DFT results

Formula & Space group & Method & Remark & Result \\
\hline
zinc-blende SiGe & F-43m & DFT (PBEsol) & - & cell volume V (8 atoms) 169.8 Å³; volume per atom 21.23 Å³ \\
L11 PtCo & - & revTPSS & not the ground state & cell volume V (hexagonal axes, Z = 3) 78.40 Å³ \\
MgY2Ge2 & P4/mbm, No. 127 & BLYP & - & cell volume V (10 atoms) 234.7 Å³ \\
ZnPbSn2S2Se2 & P2/m, No. 10 & HISS & - & cell volume V 199.6 Å³; number of formula units Z 1; volume per atom 24.95 Å³ \\
rock salt AgBr & - & r2SCAN+D3(BJ) & - & cell volume V 190.0 Å³; number of atoms in the cell 8 \\
RuNiCuAl3 & P4mm, No. 99 & DFT (PBEsol) & - & cell volume V (6 atoms) 75.91 Å³; volume per atom 12.65 Å³ \\
AlIn3Ga2P2Sb4 & C2, No. 5 & r2SCAN meta-GGA & - & cell volume V 689.9 Å³; number of atoms in the cell 24; volume per atom 28.75 Å³ \\
orthorhombic BeSiN2 & - & r2SCAN meta-GGA & - & cell volume V (16 atoms) 133.4 Å³; volume per atom 8.340 Å³ \\
Fr2NiH4 & I4/mmm & r2SCAN+rVV10 & - & cell volume V (14 atoms) 328.2 Å³ \\
B1 PbSe & - & DFT-LDA & - & cell volume V 221.5 Å³; number of atoms in the cell 8 \\
Na2RhH2 & I4/mmm, No. 139 & r2SCAN+rVV10 & - & cell volume V (Z = 2) 126.1 Å³ \\
YBO3 & Cmcm, No. 63 & r2SCAN+U & - & cell volume V (20 atoms) 244.8 Å³ \\